Calculated properties

crystal & symmetry & functional & remark & ΔH$_f$ [eV atom⁻¹] \\
\hline
KLi$_2$CuO$_2$ & I4/mmm, No. 139 & HSE06 hybrid DFT & doubtful: it includes the strain energy of another functional's geometry & -1.30 \\
Mo$_6$Ge$_2$P & P$\bar{6}$2m, No. 189 & HSE06 hybrid DFT & doubtful: it includes the strain energy of another functional's geometry & -0.18 \\
Rb$_2$NaZn$_2$H$_5$C$_4$O$_{14}$ & P2$_1$/c, No. 14 & r2SCAN meta-GGA & - & -1.56 \\
Al$_2$PAs & Pmn2$_1$, No. 31 & PET-OMAD-S (machine-learned potential) & - & -0.50 \\